Simulation summary

formula; space group; theory; result
Sr2Pt3Au4; Fmmm; DFT (r2SCAN); "cell volume V 724.7 Å³; number of atoms in the cell 36"
TiSn2S3Se3; P3m1; PET-OMAD-S+D3(BJ) (machine-learned potential); cell volume V (9 atoms) 190.1 Å³
Ga2GeO5; C2/c; DFT-PBEsol; cell volume V (Z = 12) 1065 Å³
Mg2MnH7; Cmcm; DFT-PBE; cell volume V (40 atoms) 293.6 Å³